RbLi₆Ni₂N₃ in R-3m, rhombohedral
functional: r²SCAN
mean atomic volume: 11.9 Å³/atom

Ca₃TeO₆ in R-3, rhombohedral
functional: Boltzmann equation in r2SCAN
fraction of the phonon thermal conductivity carried by interband tunneling at room temperature (r2SCAN BTE): 4.16 %
r2SCAN Boltzmann-transport lattice thermal conductivity anisotropy (highest/lowest direction) at room temperature: 1.08
κ_lat along the lowest-conductivity axis (T = 300 K, r²SCAN): 8.50 W/(m K)
mean fractional phonon linewidth at room temperature from r²SCAN Boltzmann transport calculations: 1.36 %
average lattice thermal conductivity at room temperature from the Boltzmann transport equation with r2SCAN: 8.92 W/(m K)

wolframite-type GaTaO₄, n-type conduction
functional: r2SCAN + SOC
peak thermoelectric power factor per relaxation time at room temperature: 16 ×10¹⁰ W/(m K² s)
peak thermoelectric power factor per relaxation time at 600 K: 40 ×10¹⁰ W/(m K² s)
peak thermoelectric power factor per relaxation time at 900 K: 58 ×10¹⁰ W/(m K² s)

Ag₂NiPO₄ in Pmn2₁, orthorhombic
functional: r2SCAN+U
silver 4d density of states at the Fermi energy per eV per silver atom: 0.029
nickel 3d density of states at the Fermi energy per eV per nickel atom: 0.027
phosphorus 3p density of states at the Fermi energy per eV per phosphorus atom: 0.004
oxygen 2p density of states at the Fermi energy per eV per oxygen atom: 0.029

Si₂BP in I-42d, tetragonal
functional: r²SCAN
κ_L along a at room temperature (BTE, r2SCAN): 161.39 W/(m K)
lattice thermal conductivity along the b axis at room temperature (BTE, r2SCAN): 161.39 W/(m K)
lattice thermal conductivity κ_L in the c direction at room temperature from the phonon BTE with the r2SCAN functional: 164.79 W/(m K)
phonon mean free path at which the normalized cumulative κ_L reaches 0.5 (BTE with r2SCAN, T = 300 K): 461.2 nm
direction-averaged phonon thermal conductivity of the isotopically pure crystal at room temperature from the Boltzmann transport equation with r2SCAN: 173.26 W/(m K)
Γ_4ph/Γ_total of heat-carrying phonons at room temperature (r2SCAN, BTE): 4.0 %

BaZnGeSe₄ in Ama2, orthorhombic
functional: r2SCAN+rVV10
total magnetic moment per atom: 0.00 μ_B/atom

ErNi₄B in P6/mmm, hexagonal
functional: r²SCAN
shear modulus G: 86.1 GPa
elastic modulus: 223 GPa
lateral contraction ratio ν: 0.29
density: 9.57 g/cm^3
bulk modulus B: 180 GPa
universal elastic anisotropy index: 0.05

Eu₂CuZn in R3m, rhombohedral
functional: rVV10+SOC
calculated energy band gap: 0.00 eV

CuNbF₆(2-1-16) slab in R-3, rhombohedral
functional: r2SCAN+rVV10
surface energy γ: 0.34 J m-2

Ca₂MnSe₃ in Cmcm, orthorhombic, in the ferromagnetic phase
functional: r²SCAN
direction-averaged hole mass m_h (harmonic mean): 0.725 m₀
maximum atom-resolved spin moment: 4.289 μ_B

Mg₂Mn(PO₄)₂ in P2₁/c, monoclinic, Va_Mg migration, ion charge: 2, path: the easiest
functional: HSE06 on a learned potential's paths
diffusion barrier: 2.13 eV

Ca₃Ta₃NbN₈ in R-3m, rhombohedral
functional: HSE06
calculated electronic band gap E_g with SOC included: 0.00 eV

InAl₃AsSb₃ in Cm, monoclinic, at 3 GPa
functional: HSE06
calculated E_g (direct): 1.131 eV

SrLaAgSi3 in Fmmm
functional: r²SCAN
strontium 4d density of states at the Fermi energy per eV per strontium atom: 0.70
lanthanum 5d density of states at the Fermi energy per eV per lanthanum atom: 0.97
lanthanum 4f density of states at the Fermi energy per eV per lanthanum atom: 0.089
silver 4d density of states at the Fermi energy per eV per silver atom: 0.049
silicon 3p density of states at the Fermi energy per eV per silicon atom: 0.20

TlAcBi₂O₆ in R3, rhombohedral
functional: r²SCAN
electron density-of-states effective mass: 9.2 m₀
conduction band effective density of states N_c at room temperature: 7e+20 per cm³
gap to the next-higher conduction band: 1.40 eV
hole effective mass m_p*: 6.0 m₀
hole DOS effective mass: 15 m₀
N_V (300 K): 1.4e+21 per cm³

monoclinic SF₆(0 2 1) slab
functional: r2SCAN+rVV10
surface energy γ: 0.12 J m-2

RaCr(AsO₄)₂ in C2/m, monoclinic
functional: r2SCAN+U
hull distance: 22 meV/atom
density: 5.28 g/cm^3
formation energy per atom including spin-orbit coupling: -1.989 eV per atom

InGa₂AlAs₄ in Pmm2, orthorhombic, Fe_Ga center (site 1 of 2), substitution level 1/8
functional: r²SCAN
energy of substitution: 1.59 eV

C13H16Br2Zr in P-1
functional: r2SCAN+rVV10
zirconium 4d occupation number per atom: 2.5
carbon 2p occupation number per atom: 3.1
hydrogen 1s occupation number per atom: 0.7
mean energy of the filled hydrogen 1s states measured from the valence band edge: -5.82 eV
bromine 4p occupation number per atom: 5.4
mean energy of the filled bromine 4p states measured from the valence band edge: -2.18 eV

Zr4ZnIn in C2/m, (100) surface, 14.6 Å film
functional: vdW-DF-C09
DOS near E_F (about ±0.2 eV): 1.161 states/eV per atom

SrNp₂F₁₁ in Ibam, orthorhombic
functional: r2SCAN+U
mean Sr Bader volume: 16.6 Å^3
mean Np Bader volume: 15.4 Å^3
mean F Bader volume: 16.2 Å^3

Ca₄IrZn in C2/c, monoclinic
functional: r²SCAN
calcium 3d density of states at the Fermi energy per eV per calcium atom: 0.41
iridium 5d density of states at the Fermi energy per eV per iridium atom: 0.18
zinc 3d density of states at the Fermi energy per eV per zinc atom: 0.004

ScCr₂Co in P4/nmm, tetragonal
functional: r²SCAN
mean atomic volume: 14.6 Å³/atom

GaCr₃VTe₈ in R3m, rhombohedral
functional: r2SCAN+rVV10
d_NN(Ga–Te): 2.62 angstrom
d_NN(V–Te): 2.67 angstrom
d_NN(Cr–Te): 2.69 angstrom